Calculated properties

DFT (r2SCAN) gives MnRhGe in Ima2 an interband ε$_2$ averaged over 800–2500 nm of 30.
DFT (r2SCAN) predicts that La$_3$Al$_2$Ge$_2$ in C2/m has an interband ε$_2$ averaged over 800–2500 nm of 24.
DFT (r2SCAN) gives MgZn$_2$Al$_2$ in I4/mmm an interband ε$_2$ averaged over 800–2500 nm of 13.
r²SCAN+rVV10 gives YBi$_2$ in I4/mcm an interband ε$_2$ averaged over 800–2500 nm of 15.
DFT (r2SCAN) predicts that La$_2$Rh$_5$GaB$_2$ in P4/mbm has an interband ε$_2$ averaged over 800–2500 nm of 25.
DFT (r2SCAN) gives Hf$_5$ZrC$_4$ in C2/m an interband ε$_2$ averaged over 800–2500 nm of 28.
DFT (r2SCAN) predicts that W$_3$Al in Cmcm has an interband ε$_2$ averaged over 800–2500 nm of 38.
DFT (r2SCAN) gives La$_2$ZrNi$_9$ in R-3m an interband ε$_2$ averaged over 800–2500 nm of 53.